According to HSE06, MgZrF6 (space group Fm-3m) has a calculated energy band gap of 9.15 eV.

According to PBE+D3, CuFeS2 (space group I-42d) (remark: D3 may have made this false) has a formation energy of -0.42 eV per atom. In experiments on it, the formation enthalpy is -190.4 kJ/mol (tetragonal, 298 K).

At the r²SCAN+rVV10 level, the B2 LiTl(110)/hexagonal AlN(11-20) interface shows a shortest film–substrate distance of 1.94 Å and an interface dipole Δ of -0.402 eV.

At the r²SCAN+SOC level, rhombohedral K5CuSb2 (space group R-3m) shows a spin splitting of the valence band of 0.00 meV, a valence-band spin-splitting coefficient α of 0.00 eV Å, a conduction band spin-splitting energy of 0.00 meV and a spin-splitting coefficient α for conduction electrons of 0.00 eV Å.